Computed values

[r2SCAN] Ga2Ni21B6 in Fm-3m: cell volume V = 1116 Å³, number of atoms in the cell = 116
[r²SCAN+SOC] ZrHfCGe in P-6m2: cell volume = 129.4 Å³, number of formula units Z = 2